Ti6InPb (P-6m2) was studied in PET-OMAD-S (machine-learned potential), where its volume of the unit cell (8 atoms) equals 141.6 Å³ and its volume per atom equals 17.70 Å³. Within r²SCAN, YNiH$_3$ (Cmcm) is found to have a unit cell volume (Z = 4) of 186.0 Å³. ordered In$_{0.8}$Al$_{0.2}$N (Cm) was studied in PET-MAD-S 1.6 (machine-learned potential), where its cell volume V equals 288.0 Å³ and its number of atoms in the cell equals 20. Within PBEsol, FeCo2Ni (P4/mmm) is found to have a volume of the unit cell of 42.35 Å³, a number of formula units Z of 1 and a volume per atom of 10.59 Å³. MgPdF$_6$ (R$\bar{3}$) was studied in PET-MAD-S 1.6+D3(BJ) (machine-learned potential), where its unit cell volume (hexagonal axes) equals 280.4 Å³ and its number of formula units Z equals 3. ordered Sc$_{0.75}$In$_{0.25}$N (P4/mmm) was studied in PW91, where its cell volume equals 95.79 Å³, its number of atoms in the cell equals 8 and its volume per atom equals 11.97 Å³. SiO$_2$ (Pna2$_1$) was studied in MACE-MPA-0 (machine-learned potential), where its volume of the conventional unit cell equals 188.1 Å³ and its number of formula units Z equals 4. Within PBEsol, LuCuSn (P6$_3$mc) is found to have a volume of the conventional unit cell (6 atoms) of 119.1 Å³ and a volume per atom of 19.84 Å³. Within BLYP, HgZnSSe (Cm) is found to have a cell volume V of 431.5 Å³ and a number of formula units Z of 4. Within PET-OMAD-S+D3(BJ) (machine-learned potential), In$_2$Al$_3$GaSb$_2$As$_4$ (C2) is found to have a volume of the unit cell of 615.6 Å³ and a number of atoms in the cell of 24. KCuCO3 (P21/m) was studied in r²SCAN+rVV10, where its unit-cell volume (Z = 2) equals 160.6 Å³. Cu3Au-type ZrIr$_3$ was studied in MACE-MPA-0 (machine-learned potential), where its conventional cell volume equals 63.52 Å³ and its number of atoms in the cell equals 4. Within r²SCAN, YRu$_2$Ga$_2$B (P4/mmm) is found to have a unit-cell volume (Z = 1) of 93.54 Å³. ZrGeO$_4$ (P$\bar{4}$2$_1$m) was studied in r²SCAN, where its unit-cell volume equals 132.8 Å³ and its number of formula units Z equals 2. MnAl$_2$Ge (Cmcm) was studied in r²SCAN, where its unit-cell volume (Z = 4) equals 238.4 Å³ and its volume per atom equals 14.90 Å³. Within PBE, CsHIF$_7$ (Amm2) is found to have a conventional cell volume (20 atoms) of 389.0 Å³. Within PBE0, Ca$_7$ZnZr$_8$(BO$_3$)$_{16}$ (R$\bar{3}$) is found to have a unit cell volume (hexagonal axes, 240 atoms) of 2683 Å³. Within rev-vdW-DF2, MnS$_5$F (C2) is found to have a unit cell volume (14 atoms) of 273.0 Å³. SrLaCuAlO$_5$ (Pbcm) was studied in r²SCAN, where its cell volume equals 476.6 Å³ and its number of atoms in the cell equals 36. PtNiGeSi (Pmn2$_1$) was studied in OFR2, where its conventional cell volume equals 113.5 Å³, its number of formula units Z equals 2 and its volume per atom equals 14.19 Å³. Al3AsSb2 (P3m1) was studied in LDA, where its unit cell volume (6 atoms) equals 157.9 Å³. Fe$_2$O$_3$ (P$\bar{3}$1c) was studied in r²SCAN+U, where its unit cell volume (20 atoms) equals 205.2 Å³. Ta$_2$Nb$_4$As$_3$N$_3$ (Cm) was studied in r²SCAN, where its volume of the unit cell (Z = 2) equals 339.3 Å³. Within GAM, Co$_4$InSn$_2$Sb (I4/mmm) is found to have a volume of the conventional unit cell of 278.0 Å³ and a number of atoms in the cell of 16.